compound & space group & method & remark & result \\
\hline
Cr$_{5}$S$_{4}$ & I4/m & r2SCAN & - & unit cell volume 296.1 Å³; number of atoms in the cell 18 \\
HfZrTi2N4 & P4mm & SevenNet-0 (machine-learned potential) & - & unit cell volume (8 atoms) 87.17 Å³; volume per atom 10.90 Å³ \\
lead thiosilicate (Pb$_{2}$SiS$_{4}$) & P2$_{1}$/c & r2SCAN+rVV10 & - & unit cell volume 698.3 Å³; number of atoms in the cell 28 \\
Hf$_{2}$Si$_{2}$PCl & P4mm & revPBE & - & unit cell volume (Z = 1) 104.5 Å³ \\
Sc$_{3}$Bi$_{2}$Te & C2/m & PBEsol & doubtful: it relaxed to a cell whose proportions differ from the given one's by over 8% & unit cell volume (Z = 2) 307.2 Å³ \\
ordered ZnS$_{0.5}$Te$_{0.5}$ & R3m & RPBE & - & unit cell volume (hexagonal axes) 316.8 Å³; number of atoms in the cell 12 \\
Li$_{4}$MgIrO$_{6}$ & C2 & r2SCAN & - & unit cell volume (Z = 2) 214.6 Å³ \\
Ti$_{6}$MoWGe$_{4}$ & C2/m & PET-OMat-S (machine-learned potential) & - & unit cell volume 377.7 Å³; number of formula units Z 2 \\
NaB$_{2}$PO$_{6}$ & P2$_{1}$ & r2SCAN & - & unit cell volume 417.6 Å³; number of atoms in the cell 40 \\
Zr$_{3}$Se & Cmcm & r2SCAN & - & unit cell volume 333.1 Å³; number of atoms in the cell 16 \\
Na$_{4}$TeO$_{5}$ & P$\bar{1}$ & PBE & - & unit cell volume 256.4 Å³; number of atoms in the cell 20; volume per atom 12.82 Å³ \\
aluminium antimonide (AlSb) & Cmcm & LDA & - & unit cell volume (Z = 4) 182.5 Å³ \\
RbKNaSb & P6$_{3}$mc & BLYP & - & unit cell volume 342.2 Å³; number of formula units Z 2 \\
ordered Mg$_{0.5}$Zn$_{0.5}$Se & Pna2$_{1}$ & LDA & - & unit cell volume 376.7 Å³; number of atoms in the cell 16 \\
AgAlGeO$_{4}$ & I$\bar{4}$ & TPSS & - & unit cell volume (Z = 2) 203.7 Å³; volume per atom 14.55 Å³ \\
Hf$_{2}$VTa$_{2}$C$_{5}$ & Cm & r2SCAN & - & unit cell volume (20 atoms) 224.1 Å³ \\